{"formula": "SrAu2Ge2", "sg": "P4/nmm", "observed": "SrAu2Ge2 (ThCr2Si2 type, I4/mmm): density 9.89 g/cm³ (X-ray density, X-ray diffraction)", "xc": "DFT (r2SCAN)", "density [g/cm³]": 9.68, "cohesive energy [eV/atom]": 3.79, "states at Fermi level [per eV per atom]": 0.354}
{"formula": "Heusler Ni₂NbAl", "xc": "DFT (r2SCAN)", "density [g/cm³]": 7.49, "cohesive energy [eV/atom]": 5.28, "states at Fermi level [per eV per atom]": 0.54}
{"formula": "cesium iodate", "sg": "No. 160", "observed": "CsIO3 (monoclinic): density 4.85 g/cm³", "xc": "DFT (r2SCAN)", "density [g/cm³]": 4.96, "energy above competing phases [meV/atom]": -84, "cohesive energy [eV/atom]": 3.11}
{"formula": "lithium beryllium phosphate", "sg": "No. 7", "xc": "DFT (r2SCAN)", "density [g/cm³]": 2.66, "energy above competing phases [meV/atom]": 12, "cohesive energy [eV/atom]": 5.56}